LiLuF4 (I4_1/a); mBEEF; volume of the conventional unit cell (Z = 4) 274.8 Å³
CsRbV2N4 (F-43m); MS-PBEl; conventional cell volume 585.8 Å³; number of formula units Z 4; volume per atom 18.31 Å³
MnCl2 (P-3m1); LDA+U (remark: not the ground state); unit-cell volume (3 atoms) 64.34 Å³
BeMnO2 (P-4m2); r2SCAN+U+rVV10; conventional cell volume 37.76 Å³; number of atoms in the cell 4
KBa2SrCrTiRu2O12 (Cmme); r2SCAN+U; unit cell volume 981.6 Å³; number of formula units Z 4
Si8P7N (Cm); hybrid DFT (HSE06); volume of the unit cell (32 atoms) 610.2 Å³; volume per atom 19.07 Å³
Al2GeSiO7 (Cm); rigid-ion Morse (force field); volume of the unit cell (22 atoms) 226.4 Å³
NbS2H (R3m); HSE06+D3(BJ); unit cell volume (hexagonal axes) 167.0 Å³; number of atoms in the cell 12; volume per atom 13.92 Å³
RbK2TlBr4 (P2/m); WC; volume of the conventional unit cell 291.7 Å³; number of atoms in the cell 8; volume per atom 36.46 Å³
orthorhombic LuFeO3 (Pnma); DFT-PBEsol; unit-cell volume 214.2 Å³; number of formula units Z 4
CrAu7 (P4/mmm); DFT-PBEsol; conventional cell volume (Z = 1) 133.8 Å³
CrBr2 (P42/mnm); vdW-DF-C09; volume of the conventional unit cell (Z = 2) 146.8 Å³